Calculated properties

According to r2SCAN, F on O's site next to Ti on Mg's site in MgO (Fm-3m) has a (3+/2+) CTL above the VBM of 2.06 eV, a (2+/+) CTL above the VBM of 3.52 eV and a (+/0) CTL above the VBM of 5.31 eV.

According to r2SCAN with HSE06 band edges, Sb on Ge's site in Ge7Si9 (Pm) (site 1a at 0.63 0 0.63) (remark: further charges may be stable) has a (+/0) CTL above the VBM of 0.96 eV and a (+/0) CTL below the CBM of 0.03 eV.

According to r2SCAN with HSE06 band edges, a niobium-on-antimony antisite defect in orthorhombic NbSbO<sub>4</sub> (Pna2<sub>1</sub>) (remark: further charges may be stable) has a (2+/+) CTL above the VBM of 2.62 eV, a (2+/+) CTL below the CBM of 1.11 eV, a (+/0) CTL above the VBM of 2.63 eV and a (+/0) CTL below the CBM of 1.10 eV.

According to r2SCAN+rVV10 with HSE06 band edges, interstitial tellurium in orthorhombic BaY<sub>2</sub>Te<sub>4</sub> (Pnma) (remark: further charges may be stable) has a (0/2-) CTL above the VBM of 1.27 eV and a (0/2-) CTL below the CBM of 0.14 eV.

According to r2SCAN with HSE06 band edges, a tin-for-arsenic substitution in rhombohedral CaGa<sub>2</sub>As<sub>2</sub> (R-3m) has a (0/-) CTL above the VBM of 0.01 eV and a (0/-) CTL below the CBM of 0.39 eV.

According to HSE06, a nitrogen-for-selenium substitution in monoclinic SrCuSbOSe<sub>2</sub> (P2<sub>1</sub>/m) (site 2e at 0.58 0.25 0.71) has a (0/-) CTL above the VBM of 0.06 eV and a (0/-) CTL below the CBM of 1.81 eV.

According to r2SCAN with HSE06 band edges, a fluorine-for-oxygen substitution in monoclinic Bi<sub>2</sub>MgO<sub>4</sub> (C2/m) (site 4i at 0.38 0 0.55) has a (+/0) CTL above the VBM of 3.02 eV, a (+/0) CTL below the CBM of 0.21 eV and a (0/-) CTL above the VBM of 3.10 eV.

According to r2SCAN with HSE06 band edges, interstitial selenium in olivine-type Mg<sub>2</sub>SiSe<sub>4</sub> has a (2+/+) CTL above the VBM of 0.36 eV, a (2+/+) CTL below the CBM of 2.71 eV, a (+/0) CTL above the VBM of 0.50 eV, a (+/0) CTL below the CBM of 2.57 eV, a (0/2-) CTL above the VBM of 2.47 eV and a (0/2-) CTL below the CBM of 0.59 eV.

According to r2SCAN, a ruthenium-for-hafnium substitution in a-O<sub>0.6667</sub>Hf<sub>0.3333</sub> (mean over sites) (remark: the same calculation in HSE06 failed its lab check; a learned potential made the glass) has a (2+/+) CTL above the VBM of 0.23 eV, a (+/0) CTL above the VBM of 1.37 eV, a (0/-) CTL above the VBM of 2.19 eV and a (-/2-) CTL above the VBM of 2.74 eV.

At the r2SCAN with HSE06 band edges level, C on N's site in AlN (F-43m) shows a (0/-) CTL above the VBM of 2.09 eV and a (0/-) CTL below the CBM of 2.46 eV.

According to HSE06, O vacancy in BaNb2O4 (Pbcm) (site 4d at 0.48 0.65 0.25) has a (0/-) CTL above the VBM of 1.12 eV and a (0/-) CTL below the CBM of 0.34 eV.

According to r2SCAN with HSE06 band edges, a lithium-for-calcium substitution in monoclinic Ca<sub>3</sub>AlN<sub>3</sub> (P2<sub>1</sub>/c) (site 4e at 0.35 0.72 0.8) (remark: further charges may be stable) has a (0/-) CTL above the VBM of 0.64 eV and a (0/-) CTL below the CBM of 3.00 eV.